## Ca₃Mg in Cmcm, +1.5% uniaxial strain along [001]
r2SCAN+rVV10 results
electronic DOS in a window of about ±0.2 eV centered on the Fermi energy: 1.110 states/eV per atom

## Ni₆Ga₂Cd in C2/m
HSEsol results
electronic DOS in a window of about ±0.2 eV centered on the Fermi energy: 0.443 states/eV per atom

## Y2Zn2Al in P4/mbm
r2SCAN+rVV10 results
electronic DOS in a window of about ±0.2 eV centered on the Fermi energy: 0.806 states/eV per atom

## BaZn2SiGe in Imm2, on the lattice of BaZn2AlGe
mBEEF results
electronic DOS in a window of about ±0.2 eV centered on the Fermi energy: 0.225 states/eV per atom

## MnSeTe in P3m1, freestanding sheet, 2 layers
LDA results
electronic DOS in a window of about ±0.2 eV centered on the Fermi energy: 0.673 states/eV per atom
spin polarization near the Fermi level: -43.77 %
largest atomic spin magnetic moment: 2.451 μB
magnetocrystalline anisotropy K per atom (K > 0 for an easy axis): 0.054 meV atom⁻¹
magnetocrystalline anisotropy constant times film thickness, K·t (positive for an easy axis): 0.505 mJ/m²
orbital magnetic moment of the most magnetic element: 0.049 μB

## IrCuHgGa in I-4m2
HSE06 results
electronic DOS in a window of about ±0.2 eV centered on the Fermi energy: 0.276 states/eV per atom
average Fermi velocity: 8.375 10⁵ m/s

## Au₅Al in Cmmm
r2SCAN results
electronic DOS in a window of about ±0.2 eV centered on the Fermi energy: 0.288 states/eV per atom

## Pt₅Ag in P4/mmm, +1.6% biaxial strain in the (100) plane, other dimensions held
r2SCAN results
electronic DOS in a window of about ±0.2 eV centered on the Fermi energy: 1.374 states/eV per atom
strain energy: 11.72 meV atom⁻¹
mean biaxial stress (tension positive): 7.146 GPa

## ZrHfPt in P4/nmm
HSE06 results
electronic DOS in a window of about ±0.2 eV centered on the Fermi energy: 0.414 states/eV per atom
GH: 64.19 GPa
Young's modulus (Voigt–Reuss–Hill average): 168.9 GPa
elastic stiffness coefficient c11: 255.3 GPa
elastic stiffness coefficient c12: 109.1 GPa
elastic stiffness coefficient c13: 124.8 GPa

## Ca₂Au₅Al₂ in P4/mmm, +1% biaxial strain in the (100) plane, other dimensions held
r2SCAN results
remark: doubtful
electronic DOS in a window of about ±0.2 eV centered on the Fermi energy: 0.424 states/eV per atom

## SnTe₂ (tin ditelluride) in P-3m1
BEEF-vdW results
electronic DOS in a window of about ±0.2 eV centered on the Fermi energy: 0.632 states/eV per atom
average Fermi velocity: 8.082 10⁵ m/s

## ScRuZn₅ in P4/mmm, +2.4% biaxial strain in the (001) plane
LDA results
electronic DOS in a window of about ±0.2 eV centered on the Fermi energy: 0.627 states/eV per atom